Computed values

Compound & Space group & Method & Result \\
\hline
Pb$_6$ZnTe$_7$ & R$\bar{3}$m, #166 & PBEsol & cell volume V (hexagonal axes, Z = 3) 1334 Å³ \\
Ba$_4$Au$_2$AsP & P2/m, #10 & r²SCAN & unit cell volume 299.3 Å³; number of formula units Z 1 \\
Au$_2$HgSiS$_2$Se$_2$ & Fmm2, #42 & WC & conventional cell volume (32 atoms) 754.9 Å³ \\
TiNbCo$_4$ & Pmma, #51 & PBEsol & volume of the conventional unit cell (Z = 2) 143.2 Å³ \\
In$_6$Se & R$\bar{3}$m, #166 & MACE-MPA-0 (machine-learned potential) & unit cell volume (hexagonal axes, 42 atoms) 1531 Å³; volume per atom 36.44 Å³ \\
Si$_3$C & P6$_3$mc, #186 & r²SCAN & unit-cell volume (Z = 2) 118.0 Å³; volume per atom 14.74 Å³ \\
Ge$_2$In$_2$STe$_4$ & Cm, #8 & PET-OMAD-S (machine-learned potential) & volume of the unit cell 487.4 Å³; number of formula units Z 2 \\
CaPbSn$_2$O$_6$ & Amm2, #38 & vdW-DF & unit cell volume 298.4 Å³; number of formula units Z 2; volume per atom 14.92 Å³ \\